Calculated properties

Nd$_{2}$CuGe$_{2}$O$_{8}$ in Cm, #8 by r2SCAN+U → V$_{zz}$(Cu) -12.9 ×10²¹ V/m², asymmetry parameter η of the Cu EFG tensor 0.18, modulus of the copper nuclear quadrupole coupling e²Qq/h 68.7 MHz, position of the highest-frequency peak in the copper NQR spectrum 34.6 MHz
SrTiV$_{2}$O$_{8}$ in C2/m, #12 by DFT (r2SCAN) → V$_{zz}$(Sr) -7.91 ×10²¹ V/m², asymmetry parameter η of the Sr EFG tensor 0.61, modulus of the strontium nuclear quadrupole coupling e²Qq/h 58.4 MHz, position of the highest-frequency peak in the strontium NQR spectrum 9.43 MHz, V$_{zz}$(Ti) -2.18 ×10²¹ V/m², asymmetry parameter η of the Ti EFG tensor 0.30